First-principles data

Na2C12(BH4) (space group P3m1) by r²SCAN+rVV10 => volume of the conventional unit cell 173.1 Å³, number of formula units Z 1